DFT results

BaCaAg3 (Cmcm, no. 63) was studied in r²SCAN, where its principal EFG component Vzz at the Ba site equals 0.55 ×10²¹ V/m², its EFG asymmetry parameter η at the Ba site equals 0.74, its abs(CQ) for Ba equals 3.13 MHz, its highest-frequency Ba NQR line equals 1.70 MHz, its principal EFG component Vzz at the Ca site equals 0.32 ×10²¹ V/m² and its EFG asymmetry parameter η at the Ca site equals 0.77.
Within r²SCAN, NaAgV2O4F4 (P2/c, no. 13) is found to have a principal EFG component Vzz at the Na site of 0.56 ×10²¹ V/m², an EFG asymmetry parameter η at the Na site of 0.79, an abs(CQ) for Na of 1.40 MHz, a highest-frequency Na NQR line of 0.769 MHz, a principal EFG component Vzz at the Ag site of -2.86 ×10²¹ V/m² and an EFG asymmetry parameter η at the Ag site of 0.27.
Y2MnPt9 (P4/mmm) was studied in r²SCAN, where its principal EFG component Vzz at the Y site equals -0.21 ×10²¹ V/m², its EFG asymmetry parameter η at the Y site equals 0.00, its principal EFG component Vzz at the Mn site equals -0.27 ×10²¹ V/m², its EFG asymmetry parameter η at the Mn site equals 0.00, its abs(CQ) for Mn equals 2.17 MHz and its highest-frequency Mn NQR line equals 0.651 MHz.
Within r²SCAN+rVV10, BaCaMgTe3 (Cmcm, no. 63) is found to have a principal EFG component Vzz at the Ba site of -3.84 ×10²¹ V/m², an EFG asymmetry parameter η at the Ba site of 0.34, an abs(CQ) for Ba of 21.9 MHz, a highest-frequency Ba NQR line of 11.2 MHz, a principal EFG component Vzz at the Ca site of 0.157 ×10²¹ V/m² and an EFG asymmetry parameter η at the Ca site of 0.73.
Within r²SCAN+rVV10, ZnC4N2S4O8F12 (P21/c) is found to have a principal EFG component Vzz at the Zn site of -2.79 ×10²¹ V/m², an EFG asymmetry parameter η at the Zn site of 0.11, an abs(CQ) for Zn of 8.22 MHz, a highest-frequency Zn NQR line of 2.46 MHz, a principal EFG component Vzz at the N site of 8.99 ×10²¹ V/m² and an EFG asymmetry parameter η at the N site of 0.30.
Rb3Tl3CdBr8 (R-3m, no. 166) was studied in r²SCAN+rVV10, where its principal EFG component Vzz at the Rb site equals 2.86 ×10²¹ V/m², its EFG asymmetry parameter η at the Rb site equals 0.60, its abs(CQ) for Rb equals 9.24 MHz, its highest-frequency Rb NQR line equals 4.90 MHz, its principal EFG component Vzz at the Tl site equals 5.89 ×10²¹ V/m² and its EFG asymmetry parameter η at the Tl site equals 0.70.
Ni9Zn2Ga (P4/mmm, no. 123) was studied in r²SCAN, where its principal EFG component Vzz at the Zn site equals 0.17 ×10²¹ V/m², its EFG asymmetry parameter η at the Zn site equals 0.00, its abs(CQ) for Zn equals 0.488 MHz, its highest-frequency Zn NQR line equals 0.147 MHz, its principal EFG component Vzz at the Ga site equals -0.35 ×10²¹ V/m² and its EFG asymmetry parameter η at the Ga site equals 0.00.
Within r²SCAN, LaYS2 (R3m, no. 160) is found to have a principal EFG component Vzz at the La site of -3.50 ×10²¹ V/m², an EFG asymmetry parameter η at the La site of 0.00, an abs(CQ) for La of 17.5 MHz, a highest-frequency La NQR line of 3.74 MHz, a principal EFG component Vzz at the Y site of -0.66 ×10²¹ V/m² and an EFG asymmetry parameter η at the Y site of 0.00.
Within r²SCAN, La2Ir2Ga (C2/c, no. 15) is found to have a principal EFG component Vzz at the La site of 14.0 ×10²¹ V/m², an EFG asymmetry parameter η at the La site of 0.86, an abs(CQ) for La of 69.7 MHz, a highest-frequency La NQR line of 13.8 MHz, a principal EFG component Vzz at the Ga site of -5.25 ×10²¹ V/m² and an EFG asymmetry parameter η at the Ga site of 0.16.
Pb4SeS3 (Cmmm, no. 65) was studied in r²SCAN+rVV10, where its principal EFG component Vzz at the Se site equals -0.94 ×10²¹ V/m² and its EFG asymmetry parameter η at the Se site equals 1.
Sc7Mg2 (P-31m, no. 162) was studied in r²SCAN, where its principal EFG component Vzz at the Mg site equals -0.90 ×10²¹ V/m², its EFG asymmetry parameter η at the Mg site equals 0.00, its abs(CQ) for Mg equals 4.31 MHz and its highest-frequency Mg NQR line equals 1.29 MHz.
Within r²SCAN+U+rVV10, KCrSn2Br8 (P-1, no. 2) is found to have a principal EFG component Vzz at the K site of -1.75 ×10²¹ V/m², an EFG asymmetry parameter η at the K site of 0.45, an abs(CQ) for K of 2.55 MHz, a highest-frequency K NQR line of 1.32 MHz, a principal EFG component Vzz at the Cr site of 2.51 ×10²¹ V/m² and an EFG asymmetry parameter η at the Cr site of 0.11.